Simulation summary

r2SCAN+rVV10 gives tetragonal Re5W3Ta8Se2 (space group No. 99) a total spin moment of 0.00 μB per formula unit.

HSE06 predicts that Nb3Co2Ga3 (space group P-62m) (remark: another spin order may be lower) has a total spin moment of 2.33 μB per formula unit.

LAK gives monoclinic Cr2CaO6 (space group No. 12) (remark: other calculations of this phase find no net moment) a total spin moment of 2.00 μB per formula unit.

r²SCAN gives orthorhombic In2La2Si (space group No. 63) a total spin moment of 0.4 μB per formula unit.

r2SCAN+rVV10 predicts that Cs2SeS (space group Imm2) has a total spin moment of 0.00 μB per formula unit.

GGA-PBEsol gives tetragonal Ni12PtFe3 (space group No. 123) a total spin moment of 16.20 μB per formula unit.

r²SCAN predicts that rhombohedral IrMn4Cu3O12 (space group No. 148) has a total spin moment of 0.02 μB per formula unit.

r²SCAN gives hexagonal Zr3Sc (space group No. 194) a total spin moment of 0.00 μB per formula unit.

r²SCAN predicts that rhombohedral YGd3O6 (space group No. 148) has a total spin moment of 0.00 μB per formula unit.

r2SCAN+rVV10 predicts that CuCd2GaSe2S2 (space group Cm) has a total spin moment of 0.00 μB per formula unit.

r²SCAN predicts that thortveitite-type Mg2P2O7 has a total spin moment of 0.00 μB per formula unit.

r2SCAN+rVV10 gives tetragonal CoLaSi3 (space group No. 107) a total spin moment of 0.00 μB per formula unit.